Calculations on Mg₂STe in Pmc2₁ with DFT-HSE06 yield a cell volume V of 221.0 Å³ and a number of atoms in the cell of 8.

Calculations on TiFeNi₄Al₂ in P4/mmm with DFT-r2SCAN yield a cell volume of 96.48 Å³, a number of formula units Z of 1 and a volume per atom of 12.06 Å³.